Simulation summary

We ran r²SCAN on InGa₇As₈ [F4̄3m] and found that its unit-cell volume is 1500 Å³, its number of formula units Z is 4 and its volume per atom is 23.44 Å³. We ran PET-MAD-S 1.6 (machine-learned potential) on fluorite strontium fluoride and found that its unit-cell volume is 194.6 Å³ and its number of atoms in the cell is 12.